Computed values

tetragonal VFeNi2 (P4/mmm, #123)
functional: DFT-r2SCAN
V 3d PDOS at EF (states/eV/V atom): 0.97
Fe 3d PDOS at EF (states/eV/Fe atom): 0.55
Ni 3d PDOS at EF (states/eV/Ni atom): 0.61

trigonal HfZrC (P3m1, #156)
functional: DFT-r2SCAN
Hf 5d PDOS at EF (states/eV/Hf atom): 0.60
Zr 4d PDOS at EF (states/eV/Zr atom): 0.67
C 2p PDOS at EF (states/eV/C atom): 0.12

orthorhombic ScHf3 (Pmm2, #25)
functional: DFT-r2SCAN
Sc 3d PDOS at EF (states/eV/Sc atom): 0.45
Hf 5d PDOS at EF (states/eV/Hf atom): 0.61

orthorhombic Sr3PtAg (Cmmm, #65)
functional: DFT-r2SCAN
Sr 4d PDOS at EF (states/eV/Sr atom): 0.26
Pt 5d PDOS at EF (states/eV/Pt atom): 0.033
Ag 4d PDOS at EF (states/eV/Ag atom): 0.010

orthorhombic W5NiIr6 (Immm, #71)
functional: DFT-r2SCAN
W 5d PDOS at EF (states/eV/W atom): 0.54
Ni 3d PDOS at EF (states/eV/Ni atom): 0.91
Ir 5d PDOS at EF (states/eV/Ir atom): 0.36

monoclinic Y6GeC2S3 (C2/m, #12)
functional: DFT-r2SCAN
Y 4d PDOS at EF (states/eV/Y atom): 0.14
Ge 4s PDOS at EF (states/eV/Ge atom): 0.001
Ge 4p PDOS at EF (states/eV/Ge atom): 0.29
C 2p PDOS at EF (states/eV/C atom): 0.018
S 3p PDOS at EF (states/eV/S atom): 0.014

tetragonal Nb3MoMn2 (P4/mmm, #123)
functional: DFT-r2SCAN
Nb 4d PDOS at EF (states/eV/Nb atom): 0.47
Mo 4d PDOS at EF (states/eV/Mo atom): 0.36
Mn 3d PDOS at EF (states/eV/Mn atom): 0.55

tetragonal Fe2CoPt9 (P4/mmm, #123)
functional: DFT-r2SCAN
Fe 3d PDOS at EF (states/eV/Fe atom): 0.38
Co 3d PDOS at EF (states/eV/Co atom): 0.45
Pt 5d PDOS at EF (states/eV/Pt atom): 0.81

orthorhombic Nb6Mo5Ru (Immm, #71)
functional: DFT-r2SCAN
Nb 4d PDOS at EF (states/eV/Nb atom): 0.34
Mo 4d PDOS at EF (states/eV/Mo atom): 0.59
Ru 4d PDOS at EF (states/eV/Ru atom): 0.52

orthorhombic La2Mg5Ag5 (Pmmm, #47)
functional: DFT-r2SCAN
La 5d PDOS at EF (states/eV/La atom): 1.70
La 4f PDOS at EF (states/eV/La atom): 0.14
Ag 4d PDOS at EF (states/eV/Ag atom): 0.040

tetragonal Cu4Au4Zn (I4/mmm, #139)
functional: DFT-r2SCAN
Cu 3d PDOS at EF (states/eV/Cu atom): 0.10
Au 5d PDOS at EF (states/eV/Au atom): 0.084
Zn 3d PDOS at EF (states/eV/Zn atom): 0.006

monoclinic Sc2AuZn2 (Cm, #8)
functional: DFT-r2SCAN
Sc 3d PDOS at EF (states/eV/Sc atom): 0.98
Au 5d PDOS at EF (states/eV/Au atom): 0.061
Zn 3d PDOS at EF (states/eV/Zn atom): 0.012